Calculated properties

Compound; Symmetry; System; Theory; Result
orthorhombic NaGeB3; Amm2, no. 38; -; r2SCAN meta-GGA; magnetic moment per atom 0.00 μB/atom
monoclinic CoFeF6; P2/m, no. 10; -; r²SCAN+U; "mass density 3.39 g/cm³; energy relative to the most stable decomposition products 19 meV per atom"
orthorhombic Li4ZnO3; Pmn2_1, no. 31; -; the Bethe-Salpeter equation (on r²SCAN's bands); "lowest singlet exciton binding energy from the Bethe–Salpeter equation 0.917 eV; energy of the first bright exciton relative to the lowest singlet exciton 0.000 meV; total oscillator strength f_tot of the first bright exciton 0.78 per nm³; oscillator strength of the first bright exciton along its strongest polarization direction 2.4 per nm³; ΔE_ST 128.8 meV"
orthorhombic perovskite calcium titanium oxide; -; gap: G0W0, wavelength: 589, thickness: 500; r2SCAN meta-GGA; calculated Kane energy parameter of the lowest vertical band-to-band transition 0.55 eV
trigonal SnSi2Ge3; P3m1, no. 156; -1% uniaxial strain parallel to [0001]; SevenNet-l3i5 (machine-learned potential); lowest zone-center optical phonon frequency (negative if imaginary) 53.69 cm-1
Cu2PdSn; P21/m; (010) surface, 8.8 Å film; MACE-MPA-0 (machine-learned potential); surface energy 0.83 J/m2
triclinic LiSb3O4I2; P1, no. 1; -; r2SCAN meta-GGA; formation energy per atom -1.25 eV/atom
orthorhombic LiSrNpN3; Cmcm, no. 63; -; r2SCAN meta-GGA; "mass density 7.53 g/cm³; energy of cohesion 4.88 eV/atom"